Mg2CoRhAs2 in Ibam
functional: DFT (r2SCAN)
energy above the hull (EAH): 102 meV/atom
cohesive energy Ec: 3.73 eV/atom
electronic DOS g(EF): 0.39 per eV per atom
γ_bare: 5.58 mJ/(mol K²)
volumetric mass density: 6.15 g/cm^3